Q: What does SCAN give for potassium sulfhydrate (I4mm, No. 107)?
A: The conventional cell volume (Z = 2) is 149.2 Å³.

Q: What does r²SCAN give for thorium oxide selenide (P4/nmm, No. 129)?
A: The conventional cell volume is 115.3 Å³ and the number of formula units Z is 2.

Task: estimate the PBEsol result for Cu2SiS2Se (Imm2).
Answer: conventional cell volume 217.6 Å³, number of formula units Z 2 and volume per atom 18.13 Å³

Task: estimate the r²SCAN result for Rh2LaGe2 (I4/mmm, No. 139).
Answer: conventional cell volume (10 atoms) 186.9 Å³

Q: What does PBEsol give for Ru4Nb3Ta (I4/mmm, No. 139)?
A: The conventional cell volume is 247.1 Å³, the number of formula units Z is 2 and the volume per atom is 15.45 Å³.

Task: estimate the r²SCAN result for Sc2MnLuNaF12 (P3, No. 143).
Answer: conventional cell volume (17 atoms) 190.4 Å³ and volume per atom 11.20 Å³

Task: estimate the LDA result for MgCd2Te3 (P3m1).
Answer: conventional cell volume 194.6 Å³ and number of formula units Z 1

Task: estimate the r²SCAN result for ZnTi3N (Pm-3m, No. 221).
Answer: conventional cell volume 68.20 Å³ and number of atoms in the cell 5